Q: What does r2SCAN meta-GGA give for Ba1 Se5 Si2 (I-42d, #122)?
A: The shear modulus of elasticity is 14 GPa and the modulus of elasticity is 36 GPa.